DFT results

- monoclinic CuNb3O8 (P21/c, no. 14), Cu_i center, optimal growth conditions for forming the defect: r2SCAN with HSE06 band edges (remark: further charges may be stable) formation energy with Fermi level in mid gap 1.70 eV
- SiO2 (C2221), Al on Si's site, in the growth that favours it most: r2SCAN with HSE06 band edges (remark: further charges may be stable) formation energy with Fermi level in mid gap 0.59 eV
- tetragonal Ga2GeSe (I-42d, no. 122), v_Ge center, optimal growth conditions for forming the defect: r2SCAN with HSE06 band edges (remark: further charges may be stable) formation energy with Fermi level in mid gap 2.10 eV
- tetragonal YCuOSe (P4/nmm, no. 129), H_i center, optimal growth conditions for forming the defect: r2SCAN with HSE06 band edges formation energy with Fermi level in mid gap 2.14 eV
- γ-Ge3N4 (Fd-3m), interstitial N, in equilibrium with the phases into which the crystal would decompose: r2SCAN with HSE06 band edges (remark: further charges may be stable) formation energy with Fermi level in mid gap 5.40 eV
- tetragonal AgCu2NbSe4 (P-42m, no. 111), v_Ag center, optimal growth conditions for forming the defect: r2SCAN+rVV10 with HSE06 band edges formation energy with Fermi level in mid gap 0.37 eV
- TmOI (P4/nmm), F on O's site, in the growth that favours it most: r2SCAN+rVV10 with HSE06 band edges (remark: further charges may be stable) formation energy with Fermi level in mid gap -0.80 eV